DFT results

PBEsol+DMFT run on MgPd4Pt [No. 65], (100) facet, 3.9 Å film finished: electronic heat capacity coefficient γ = 10.998 mJ/(mol K²)
PBEsol+DMFT run on V3Si [Pm-3m] finished: electronic heat capacity coefficient γ = 20.276 mJ/(mol K²) [observed: V3Si (A15, Pm-3n): Sommerfeld coefficient 52.8 mJ/(mol K²)]
PBEsol+DMFT run on Fe [Fm-3m] finished: electronic heat capacity coefficient γ = 7.327 mJ/(mol K²) [observed: Fe (α, Im-3m): Sommerfeld coefficient 4.98 mJ/(mol K²) (low-temperature specific heat)]
PBEsol+DMFT run on NdNiAl2 [Cmcm], -1% uniaxial strain along [001] finished: electronic heat capacity coefficient γ = 5.816 mJ/(mol K²)
PBEsol+DMFT run on Co4Ge [I4/m] finished: electronic heat capacity coefficient γ = 47.940 mJ/(mol K²)
PBEsol+DMFT run on AsGeNiZr [No. 129], at 4 GPa finished: electronic heat capacity coefficient γ = 7.988 mJ/(mol K²)
PBEsol+DMFT run on HfSeTe3Ti [No. 6] finished: electronic heat capacity coefficient γ = 4.482 mJ/(mol K²)
PBEsol+DMFT run on Nb2C [P-3m1], -1% biaxial strain in the (11-20) plane finished: electronic heat capacity coefficient γ = 3.141 mJ/(mol K²) [observed: unstrained NbC0.5 (alloy, orthorhombic): Sommerfeld coefficient 0.839 mJ/(mol K²)]
PBEsol+DMFT run on AgAuNiSn [P3m1], at 5 GPa finished: electronic heat capacity coefficient γ = 3.880 mJ/(mol K²)
PBEsol+DMFT run on TaVSe5 [P-1] finished: electronic heat capacity coefficient γ = 14.420 mJ/(mol K²)
PBEsol+DMFT run on AlCo3Sc2, (10-10)-cut slab, about 9 Å thick (on the ordered crystal's own axes) finished: electronic heat capacity coefficient γ = 23.478 mJ/(mol K²)
PBEsol+DMFT run on S2V5 [No. 139] finished: electronic heat capacity coefficient γ = 15.309 mJ/(mol K²)
PBEsol+DMFT run on C15 Laves phase TaV2 finished: electronic heat capacity coefficient γ = 17.571 mJ/(mol K²)
PBEsol+DMFT run on O6Pb2TiW [No. 12] finished: electronic heat capacity coefficient γ = 10.68 mJ/(mol K²)
PBEsol+DMFT run on Al3Ni2V [No. 123] finished: electronic heat capacity coefficient γ = 6.816 mJ/(mol K²)
PBEsol+DMFT run on AlCo2Cu2Ir [No. 44], at 3 GPa finished: electronic heat capacity coefficient γ = 55.260 mJ/(mol K²)
PBEsol+DMFT run on Au2Nb2Rh [No. 71], (001) facet, 14.3 Å film finished: electronic heat capacity coefficient γ = 12.585 mJ/(mol K²)
PBEsol+DMFT run on Ca2NbO4 [No. 139] finished: electronic heat capacity coefficient γ = 10.724 mJ/(mol K²)
PBEsol+DMFT run on FeNb2 [No. 139] finished: electronic heat capacity coefficient γ = 13.116 mJ/(mol K²)
PBEsol+DMFT run on Co4Hf3Ir4Rh [No. 10] finished: electronic heat capacity coefficient γ = 62.60 mJ/(mol K²)
PBEsol+DMFT run on CrIr2 [I4/mmm], on the lattice of CrPt2 finished: electronic heat capacity coefficient γ = 9.462 mJ/(mol K²)
PBEsol+DMFT run on TiTa2Ge2 [P4/mbm] finished: electronic heat capacity coefficient γ = 3.655 mJ/(mol K²)
PBEsol+DMFT run on Co4Hf5Zn [No. 123] finished: electronic heat capacity coefficient γ = 39.94 mJ/(mol K²)
PBEsol+DMFT run on TiNiPt5 [P4/mmm] finished: electronic heat capacity coefficient γ = 33.908 mJ/(mol K²)
PBEsol+DMFT run on HfMo2S5Se5Ti2 [No. 8] finished: electronic heat capacity coefficient γ = 28.88 mJ/(mol K²)
PBEsol+DMFT run on C2Fe4SeSn [No. 187] finished: electronic heat capacity coefficient γ = 72.912 mJ/(mol K²)
PBEsol+DMFT run on OV [No. 129] finished: electronic heat capacity coefficient γ = 5.430 mJ/(mol K²)
PBEsol+DMFT run on Nb2TiC3 [Immm] finished: electronic heat capacity coefficient γ = 4.968 mJ/(mol K²)
PBEsol+DMFT run on IrNiSi [No. 129] finished: electronic heat capacity coefficient γ = 7.269 mJ/(mol K²)
PBEsol+DMFT run on CaCoSb2, (101)-cut slab, about 8 Å thick (on the ordered crystal's own axes) finished: electronic heat capacity coefficient γ = 7.728 mJ/(mol K²)
PBEsol+DMFT run on CuMg3Rh2 [No. 123] finished: electronic heat capacity coefficient γ = 4.800 mJ/(mol K²)
PBEsol+DMFT run on Mo8TiV3 [No. 115] finished: electronic heat capacity coefficient γ = 62.39 mJ/(mol K²)